Simulation summary

Formula	Space group	Case	Functional	Result
BiTl₃Cl₆	P4₂/m	-	hybrid DFT (HSE06)	computed Eg^dir 3.70 eV; computed band gap including spin-orbit coupling 2.86 eV; computed spin-orbit-corrected direct band-gap energy 2.97 eV
ZnCr4Se8	F-43m	-	DFT (r2SCAN)	elastic constant C11 87.3 GPa; elastic constant C12 42.2 GPa; elastic constant C44 33.4 GPa
RhFe₄	I4/mmm	-	DFT (r2SCAN)	real dielectric function ε1(633 nm) 2.6; ε″(633 nm) 22
HfCdF₆	Fm3̄m	16 GPa	HSE06+BSE	exciton binding energy (lowest direct state) 2.307 eV; E_opt (first bright exciton) 7.172 eV; refractive index at λ = 589 nm from the Bethe–Salpeter equation 1.498
silver permanganate	P2₁/c	n-type carriers	HSE06 + SOC	highest power factor normalised by the relaxation time at 300 K 13 ×10¹⁰ W/(m K² s); highest power factor normalised by the relaxation time at 600 K 20 ×10¹⁰ W/(m K² s); highest power factor normalised by the relaxation time at 900 K 22 ×10¹⁰ W/(m K² s)
FeV₁₁B₈	P2/m	-	DFT (r2SCAN)	incompressibility 265 GPa
Cu5Au7	C2/m	-	DFT (r2SCAN)	mean atomic volume 15.1 A^3/atom
WV₂O₈	Cmm2	-	DD-r2SCANH with spin-orbit coupling	computed bandgap 2.76 eV
WSi₂O₆	C2/c	(1 1 0) face, O termination above WO, from the bulk band edges	r2SCAN+U	surface EA 3.52 eV
PuHgH₂Cl₈	P1̄	-	r2SCAN+rVV10 shifted to the HSE06 gap	index of refraction at 589 nm along a principal axis tilted 37° from a 1.83; index of refraction at 39° to the b-axis for a wavelength of 589 nm 1.88; principal refractive index at 589 nm (axis inclined 18° to c) 2.00
LiSc2Cr3O6(CO3)2	R-3	-	DFT (r2SCAN)	ΔHf -2.49 eV per atom
Hg2SnSe4	I-4	(001) surface, ending in half a plane of Hg over 2 Se, from the bulk band edges	hybrid DFT (HSE06)	valence band maximum below the vacuum level 5.89 eV
In₂Zn₃Te₆	R3	-	r2SCAN shifted to the HSE06 gap + SOC	n(E ⊥ c) at 589 nm 3.34; nc(589 nm) 3.27
Ti2NbSn	Cmcm	-	r2SCAN, from the optical spectrum	intraband plasma energy ħω_p 2.93 eV
VTa₂B₆	P6/mmm	-	DFT (r2SCAN)	ħω_p 5.99 eV; root-mean-square Fermi velocity 6.13 ×10⁵ m/s; ρ0λ product 8.90 ×10⁻¹⁶ Ω m²; smallest principal plasma frequency 5.41 eV; maximum plasma energy ħω_p 6.26 eV; electrical resistivity times electron mean free path (ρ·λ) for transport along the best axis 8.16 ×10⁻¹⁶ Ω m²
TiCaN₂	R3̄m	-	DFT (r2SCAN)	Ti quadrupolar coupling constant CQ (absolute value) 3.41 MHz; highest pure quadrupole resonance frequency of titanium 0.730 MHz; principal component of the electric field gradient at the nitrogen site -0.20 ×10²¹ V/m²; asymmetry parameter of the electric field gradient at N 0.00; N quadrupolar coupling constant CQ (absolute value) 0.100 MHz; highest pure quadrupole resonance frequency of nitrogen 0.075 MHz